First-principles data

## YCaBa₂Te₄ (P2/m)
r2SCAN+rVV10 results
DOS-weighted average of E − EF over occupied Te 5p states: -3.68 eV

## GaRh₆Fe (C2/m)
r2SCAN+SOC results
anisotropy constant K: 0.41 MJ/m³
magnetic anisotropy ΔE: 0.28 meV per magnetic atom

## Zn₁₅PbSr₈O₂₄ (Pmm2)
HSE06 results
average volume per atom: 12.8 Å³ per atom

## AlWO₄ (C2/m), +1% (001) biaxial strain
r2SCAN results
lowest optical-branch frequency at the BZ center (negative for an imaginary mode): 152.7 cm-1

## CmRe₂O₈ (Fm-3m)
r2SCAN results
absolute local spin moment on curium including SOC: 6.29 μB
net spin magnetisation including spin-orbit coupling: 6.38 μB per formula unit

## Rb2Np2S5 (Cmce)
r2SCAN+rVV10 results
Fermi-level DOS including spin-orbit effects: 0.04 per eV per atom

## BiScS₃ (P2₁/m)
PBEsol results
lowest optical-branch frequency at the BZ center (negative for an imaginary mode): 40.29 cm-1

## Cu₂CaBS₄ (I-42m)
r2SCAN results
imaginary part of the dielectric constant due to interband transitions at 3 eV: 0.96
imaginary part of the dielectric constant due to interband transitions at 5 eV: 7.0

## Sr₂Ca₂SbBiO (I4mm), (100) surface plane, 4.8 Å thick
HSE06 results
calculated E_gap: 0.96 eV

## Ag6AuSn (Pmm2)
r2SCAN results
modulus of elasticity in shear: 25.9 GPa
Young's modulus of elasticity: 71.7 GPa
negative ratio of transverse to axial strain: 0.38
mass density: 11.1 g cm⁻³
bulk modulus B: 101 GPa
A^U: 0.31

## L21 AlNbRu₂, conduction electrons
r2SCAN+SOC results
remark: The undoped crystal's own electrons and holes change the coefficient by 10 μV/K or more up to 10²⁰ per cm³ at 300 K, up to 10²⁰ at 600 K and up to 10²⁰ at 900 K, and the second set's often at heavier doping and lower temperature too. Those values, of which some even have their sign reversed, hang on the overlap, and on giving electrons and holes the same relaxation time. HSE06 gives these bands a gap of 0.19 eV
S (900 K, doping 1e+18 cm⁻³): 16 μV K⁻¹
S (900 K, doping 1e+19 cm⁻³): 13 μV K⁻¹
S (900 K, doping 1e+20 cm⁻³): -14 μV K⁻¹
S (900 K, doping 1e+21 cm⁻³): -67 μV K⁻¹

## SrNi2Si2 (Cmcm), (110) surface, ending in 2 Si over SrNi2
r2SCAN results
mean in-plane tensile surface stress: 1.3 N/m

## TbAg2In (Fm-3m)
r2SCAN results
imaginary part of the dielectric constant due to interband transitions at 3 eV: 11
imaginary part of the dielectric constant due to interband transitions at 5 eV: 7.3

## InBeLa₃S₇ (P6₃)
r2SCAN results
remark: without LO-TO splitting
ω_max(Γ): 478 cm-1

## Fr₂RbCmF₆ (Fm-3m)
HSE06 results
calculated E_gap: 5.26 eV

## trigonal NiTe₂(0001) on InSe(0001) [P-6m2]
r2SCAN+rVV10 results
remark: this method failed a lab check: work of separation
work of separation: 0.32 J/m²

## VCoNaSe₃ (P2₁/m)
r2SCAN results
ρλ product along the least favorable axis: 532 ×10⁻¹⁶ Ω m²
degree of spin polarization of the current: 60 %

## Ga₂Rh₂Y (P4/nmm), (100) surface plane, 6.3 Å thick
r2SCAN results
D(E) averaged from about 0.2 eV below to about 0.2 eV above EF: 0.441 states/eV per atom

## Mn₄Y₃LaSi₄ (P4mm)
r2SCAN+rVV10 results
average volume per atom: 19.9 Å³ per atom

## Li6CrBr8 (I4/mmm)
r2SCAN+U results
electron DOS effective mass: 2.4 m0
effective DOS Nc (T = 300 K): 9.2e+19 per cm³
E(next same-spin CB) − E(lowest CB): 3.78 eV
energy of the opposite-spin conduction band minimum above the CBM: 2.23 eV
valence-band hole effective mass: 2.7 m0
hole DOS mass mdh: 1.6 m0

## C₄H₁₂N₁₂Na₂O₆ (C2/m), conduction electrons
HSE06+SOC results
remark: The electrons are so heavy that they may hop rather than move in bands, which the calculation assumes
S (300 K, doping 1e+18 cm⁻³): -759 μV K⁻¹
S (300 K, doping 1e+19 cm⁻³): -561 μV K⁻¹
S (300 K, doping 1e+20 cm⁻³): -361 μV K⁻¹
S (300 K, doping 1e+21 cm⁻³): -149 μV K⁻¹

## Ba2Ga2O5 (Imma)
r2SCAN results
occupation n_5p per Ba atom: 5.8
VBM-referenced center of mass of the occupied Ba 5p partial DOS: -10.22 eV
occupation n_4s per Ga atom: 0.5
VBM-referenced center of mass of the occupied Ga 4s partial DOS: -5.77 eV
occupation n_4p per Ga atom: 0.8
VBM-referenced center of mass of the occupied Ga 4p partial DOS: -3.39 eV

## C₁₂H₁₃N₃S (P-1)
r2SCAN+rVV10 results
bulk modulus B: 12 GPa

## CrSbS₃ (Pnma)
r2SCAN+rVV10 results
saturation magnetization: 0.34 T

## MoWS₄ (Cmm2), native Mo interstitial
r2SCAN+rVV10 with HSE06 band edges results
zero-phonon line for hole capture in charge state 0: 0.86 eV
dFC (hole capture, initial charge state 0): 0.12 eV
mean energy of the phonons coupled to hole capture by a centre of charge 0: 30 meV
Huang–Rhys factor S (lower bound, hole capture, q = 0): 4.0
classical activation barrier to radiationless hole capture at a centre of charge 0: 1.17 eV
Eem (radiative h⁺ capture, initial charge 0): 0.74 eV

## YLaO₄ (Cm)
r2SCAN results
electron effective mass: 1.28 m0

## amorphous 28.9Al₂O₃–51.9ZnO–19.3In₂O₃ (mol%)
r2SCAN+rVV10 results
remark: a learned potential made the glass
Born effective charge averaged over Al atoms: 2.78 e
Born effective charge averaged over In atoms: 3.17 e
Born effective charge averaged over O atoms: -2.00 e
Born effective charge averaged over Zn atoms: 2.11 e

## Sn₃NiY₂ (Cm)
r2SCAN results
bulk modulus B: 78 GPa

## SnEuSi₃O₉ (P-6c2)
r2SCAN results
electron eff. mass (ab plane): 0.69 m0
electron effective mass along c: 0.59 m0

## VTaGe (P4/nmm)
LDA results
average volume per atom: 14.7 Å³ per atom

## LaYMo2O8 (I-4)
r2SCAN+U results
occupation n_4d per Mo atom: 3.5
VBM-referenced center of mass of the occupied Mo 4d partial DOS: -5.44 eV
occupation n_2p per O atom: 4.8
VBM-referenced center of mass of the occupied O 2p partial DOS: -4.44 eV

## AlGa₃Pt₄La₂ (P-4m2), neutral antisite Pt on the Ga sublattice (4-fold site), vs. pure elements, 30 atoms/cell
PET-MAD-S 1.6 (machine-learned potential) results
formation energy: 0.52 eV